Computed values

Crystal & Space group & Method & Result \\
\hline
cinnabar-type HgO & - & rev-vdW-DF2 & volume of the conventional unit cell 99.85 Å³; number of formula units Z 3 \\
BaCdO$_2$ & R$\bar{3}$m, No. 166 & DFT (PBEsol) & volume of the conventional unit cell (hexagonal axes) 194.5 Å³; number of formula units Z 3 \\
Sr$_4$BiNTe & I4mm, No. 107 & r²SCAN+rVV10 & volume of the conventional unit cell 440.2 Å³; number of atoms in the cell 14; volume per atom 31.44 Å³ \\
Nb$_6$NiPt & Pm$\bar{3}$, No. 200 & DFT-LDA & volume of the conventional unit cell 128.9 Å³; number of atoms in the cell 8 \\
Sc$_3$I$_7$Cl & Cm, No. 8 & r²SCAN+rVV10 & volume of the conventional unit cell 771.5 Å³; number of formula units Z 2 \\
KAg$_3$Li$_4$S$_4$ & P$\bar{4}$3m, No. 215 & DFT (PBE) & volume of the conventional unit cell (12 atoms) 237.3 Å³; volume per atom 19.78 Å³ \\
Au3NbSe4 & P-43m & DFT (PBE) & volume of the conventional unit cell 229.7 Å³; number of formula units Z 1 \\
MnCo & Pm$\bar{3}$m, No. 221 & r2SCAN meta-GGA & volume of the conventional unit cell (Z = 1) 23.11 Å³; volume per atom 11.56 Å³ \\